According to r²SCAN, barium oxide (BaO2) (Pnnm, #58) has a unit cell volume (6 atoms) of 108.4 Å³.
At the r²SCAN level, the Ti-Fe compound TiFe (Pm-3m, #221) shows a unit cell volume of 25.36 Å³, a number of atoms in the cell of 2 and a volume per atom of 12.68 Å³.
At the r²SCAN level, the Y-Fe-Ni compound Y3FeNi8 (R-3m, #166) shows a unit cell volume (hexagonal axes) of 517.3 Å³ and a number of formula units Z of 3.
According to r2SCAN+rVV10, iridium copper antimonide (IrCuSb) (P63/mmc, #194) has a unit cell volume of 96.90 Å³ and a number of formula units Z of 2.
At the r²SCAN level, magnesium aluminum boride (MgAlB4) (Immm, #71) shows a unit cell volume (12 atoms) of 106.6 Å³ and a volume per atom of 8.880 Å³.
At the r²SCAN level, the Pd-Pt-Ag compound PdPtAg10 (C2/m, #12) shows a unit cell volume (24 atoms) of 403.7 Å³ and a volume per atom of 16.82 Å³.
According to r²SCAN, the Ru-Co-Al compound RuCoAl2 (P4/mmm, #123) has a unit cell volume (Z = 1) of 49.36 Å³.
According to r2SCAN-L, ordered Sn0.5Ge0.5In2Se4 (R3m, #160) has a unit cell volume (hexagonal axes) of 1188 Å³, a number of atoms in the cell of 42 and a volume per atom of 28.30 Å³.
At the PBE+D3(BJ) level, Bi2Sb4Se2Te7 (Cm, #8) shows a unit cell volume (30 atoms) of 931.4 Å³.
According to r2SCAN+U+rVV10, CoO(OH) (Cmc21) has a unit cell volume (16 atoms) of 125.1 Å³.
According to r²SCAN, cesium uranium fluoride (CsUF4) (Pnma, #62) has a unit cell volume (Z = 4) of 432.2 Å³.
According to PET-OMAD-S (machine-learned potential), ordered Hf0.5Zr0.5C (Pmmn, #59) has a unit cell volume (8 atoms) of 99.89 Å³.
According to r²SCAN, hafnium tantalum antimonide (HfTa2Sb) (Cmcm, #63) has a unit cell volume (Z = 4) of 318.2 Å³.
According to GGA-PBEsol, HfSi5Ge6 (P-4m2, #115) has a unit cell volume of 269.5 Å³, a number of formula units Z of 1 and a volume per atom of 22.46 Å³.
According to SevenNet-l3i5 (machine-learned potential), Ca6SiGe5 (C2) has a unit cell volume of 596.5 Å³ and a number of formula units Z of 2.
At the r2SCAN+rVV10 level, tungsten oxide (WO3) (P-421m, #113) shows a unit cell volume of 221.5 Å³ and a number of formula units Z of 4.